DFT results

Task: estimate the HSE result for normal spinel magnesium orthostannate in No. 227.
Answer: total spin moment per formula unit 0.00 μB

Q: What does r2SCAN+rVV10 give for Ru2Ge3 in Pbcn?
A: The net magnetic moment is 0.00 μB per formula unit.

Q: What does r2SCANh give for CuAl31As31At in R3m?
A: The magnetic moment per formula unit is 0.00 μB.

Q: What does r²SCAN give for Nb4Si3 in No. 14?
A: The magnetic moment is 0.00 μB per formula unit.

Task: estimate the PBE+U result for SrCuNiF6 in P-31c (remark: another spin order may be lower).
Answer: total magnetic moment per formula unit 1.00 μB

Task: estimate the r²SCAN result for Ti2W2AlC3 in P63/mmc.
Answer: magnetic moment 0.00 μB/formula unit

Task: estimate the r²SCAN result for Nb3V4Fe2 in No. 2.
Answer: total spin moment 2.10 μB per formula unit

Q: What does GGA-PBE give for Li3CuC6 in No. 12?
A: The magnetic moment is 0.00 μB/formula unit.

Task: estimate the HSE result for Ba6BiP3 in No. 11.
Answer: net moment 0.00 μB/formula unit

Task: estimate the GGA-PBEsol result for FeAl (iron monoaluminide) in No. 221 (remark: other calculations of this phase find no net moment).
Answer: total magnetic moment per formula unit 0.71 μ_B

Task: estimate the SCAN result for MoVSe4 in No. 187.
Answer: magnetic moment per formula unit 0.99 μB

Task: estimate the r²SCAN result for Na4SiO4 (tetrasodium silicate) in No. 82.
Answer: magnetic moment 0.00 μB per formula unit

Q: What does GGA-PBEsol give for FePdPt2 in P4/mmm (remark: other calculations of this phase find no net moment)?
A: The magnetic moment is 4.29 μB per formula unit.

Q: What does HSE give for CaScO2Cl in No. 12?
A: The net magnetic moment is 0.00 μB/formula unit.

Task: estimate the r²SCAN result for YCoSi3 in No. 107.
Answer: total spin moment per formula unit 0.00 μB

Q: What does r²SCAN give for BiSc2OsO8 in Cmmm?
A: The magnetic moment is 0.00 μB per formula unit.

Q: What does r²SCAN give for KNiSnO4 in No. 12?
A: The magnetic moment is 0.00 μB/formula unit.

Task: estimate the r2SCAN+rVV10 result for As4Se3 (tetraarsenic triselenide) in No. 62.
Answer: total spin moment per formula unit 0.00 μB

Task: estimate the MS-PBEl result for KSmTe2 in R-3m (remark: other calculations of this phase find no net moment).
Answer: total spin moment 5.00 μB per formula unit

Q: What does r2SCAN+rVV10 give for V3Se2S4 in No. 156?
A: The total spin moment is 0.00 μB/formula unit.

Q: What does GGA-PBE give for TiSiCSn in Pmm2 (remark: another spin order may be lower)?
A: The total magnetic moment per formula unit is 1.13 μ_B.

Task: estimate the r²SCAN result for Mn2Ni2SiSb in No. 122.
Answer: total spin moment 7.27 μB/formula unit

Q: What does HSE give for HfMoS2Te2 in No. 164 (remark: other calculations of this phase find no net moment)?
A: The magnetic moment is 2.20 μB/formula unit.

Q: What does r2SCAN+D4 give for SbTeI (antimony telluride iodide) in No. 160?
A: The net magnetic moment is 0.00 μB/formula unit.

Task: estimate the WC result for Co2NiAl in P4/mmm (remark: other calculations of this phase find no net moment).
Answer: magnetic moment per formula unit 2.85 μB

Task: estimate the r²SCAN result for NaGaO2 (sodium metagallate) in No. 166.
Answer: total magnetic moment 0.00 μB per formula unit

Q: What does HSE give for La2ScFeO6 in No. 187 (remark: another spin order may be lower)?
A: The total magnetic moment is 5.0 μB per formula unit.

Task: estimate the HSE result for Ba2PbWO6 in No. 12.
Answer: magnetic moment 0.00 μB per formula unit

Task: estimate the r²SCAN result for LiCoMn3O8 in No. 166 (remark: another spin order may be lower).
Answer: net magnetic moment 9.00 μB/formula unit

Task: estimate the r2SCAN+U result for Li2Co3F12 in No. 1 (remark: the magnetic order is undecided).
Answer: net moment per formula unit 1.00 μB

Task: estimate the r²SCAN result for Mg13Co in No. 12.
Answer: total magnetic moment 0.00 μB per formula unit

Q: What does r2SCAN+rVV10 give for Mg3Te2Br2 in No. 164?
A: The net magnetic moment is 0.00 μB per formula unit.